DFT results

Task: estimate the r²SCAN+D3(BJ) result for cubic AlSb (F4̄3m).
Answer: unit cell volume 232.0 Å³ and number of formula units Z 4

Task: estimate the r2SCAN result for CaYbAgSi3 (Fmmm).
Answer: unit cell volume 995.0 Å³ and number of formula units Z 8

Task: estimate the r²SCAN+rVV10 result for triclinic Pb₅GeO₈ (P1̄).
Answer: unit cell volume 222.9 Å³ and number of atoms in the cell 14

Q: What does r2SCAN give for HfTiN (P4/nmm)?
A: The conventional cell volume (Z = 2) is 81.84 Å³.

Q: What does revTPSS give for tetragonal CaTiPt₂Ge (I4̄m2)?
A: The cell volume is 187.3 Å³ and the number of formula units Z is 2.

Task: estimate the PBE+D3 result for hexagonal LaZn₂ (P6/mmm).
Answer: unit cell volume 66.37 Å³, number of formula units Z 1 and volume per atom 22.12 Å³

Q: What does PBEsol give for monoclinic Nb6C5 (C2/m)?
A: The unit cell volume is 261.7 Å³ and the number of atoms in the cell is 22.

Task: estimate the r2SCAN result for Ta₂AlC MAX phase (P6₃/mmc).
Answer: unit cell volume 114.1 Å³, number of formula units Z 2 and volume per atom 14.26 Å³

Task: estimate the r²SCAN+rVV10 result for hexagonal K₅AgP₂ (P6₃/mmc).
Answer: unit-cell volume (16 atoms) 512.6 Å³

Q: What does r2SCAN give for SiB3O6 (Pa-3)?
A: The cell volume (80 atoms) is 1209 Å³ and the volume per atom is 15.11 Å³.

Q: What does CHGNet 0.3.0 (machine-learned potential) give for Gd2Mn2O7 (C2/m) (remark: doubtful: it relaxed to a cell whose proportions differ from the given one's by over 8%)?
A: The unit cell volume is 336.5 Å³ and the number of atoms in the cell is 22.

Q: What does PBEsol give for tetragonal Lu₂SiO₅ (I4₁/amd)?
A: The cell volume (Z = 4) is 442.5 Å³.

Task: estimate the r2SCAN result for tetragonal Am₄S₇ (P4̄2m).
Answer: cell volume 243.2 Å³ and number of formula units Z 1

Q: What does BEEF-vdW give for tetragonal Sr₂CdGe₂OS₆ (P4̄2₁m)?
A: The volume of the unit cell (24 atoms) is 606.7 Å³.

Q: What does PBEsol give for tetragonal In₄GaAs₂Sb₃ (I4̄m2)?
A: The cell volume is 622.0 Å³, the number of formula units Z is 2 and the volume per atom is 31.10 Å³.

Q: What does r2SCAN give for monoclinic Be₂Cd₂Se₃S (Cm)?
A: The cell volume (16 atoms) is 343.9 Å³ and the volume per atom is 21.49 Å³.

Q: What does r²SCAN+rVV10 give for monoclinic ScSbS₃ (P2₁/m)?
A: The volume of the unit cell (Z = 2) is 232.5 Å³.

Task: estimate the PBE result for trigonal Li₃LaSb₂ (P3̄m1).
Answer: conventional cell volume 139.0 Å³ and number of formula units Z 1

Task: estimate the LDA result for tetragonal MgCd₂ZnS₄ (P4̄2m).
Answer: unit cell volume 175.4 Å³ and number of atoms in the cell 8

Q: What does r²SCAN+SOC give for BaPtZn2 (R-3m)?
A: The unit cell volume (hexagonal axes) is 285.1 Å³ and the number of atoms in the cell is 12.

Task: estimate the HISS result for Hf2ZrCuN (P4/mmm).
Answer: cell volume (Z = 1) 83.29 Å³ and volume per atom 16.66 Å³

Task: estimate the r²SCAN+rVV10 result for CsPuGeTe3 (P21/m).
Answer: unit cell volume 473.4 Å³ and number of formula units Z 2

Task: estimate the vdW-DF-C09 result for RhB (Immm).
Answer: cell volume (8 atoms) 84.87 Å³

Q: What does r²SCAN+U+rVV10 give for trigonal FeZrCl₆ (P3̄1c)?
A: The cell volume V is 400.3 Å³ and the number of formula units Z is 2.